Computed values

orthorhombic Mg2In5Sb7 (Imm2, #44) | r2SCAN+rVV10 | net magnetic moment: 0.00 μB per formula unit
Pu(SO4)2 (R3) | r2SCAN+U | net magnetic moment: 4.00 μB per formula unit
tetragonal SrZrCo2 (P4/mmm, #123) | PBEsol+SOC (remark: another spin order may be lower) | net magnetic moment: 0.90 μB per formula unit
Li4Sr3CaGa2Al2N8 (P-1) | DFT-r2SCAN | net magnetic moment: 0.00 μB per formula unit
β-ZrNBr | DFT-PBE | net magnetic moment: 0.00 μB per formula unit
tetragonal Ag3PS4 (I-42m, #121) | DFT-r2SCAN | net magnetic moment: 0.00 μB per formula unit
monoclinic Sm4N2S3 (C2/m, #12) | DFT-r2SCAN (remark: 4f moments left out) | net magnetic moment: 0.00 μB per formula unit
monoclinic Rb2C2O4(CO3) (P21, #4) | DFT-r2SCAN | net magnetic moment: 0.00 μB per formula unit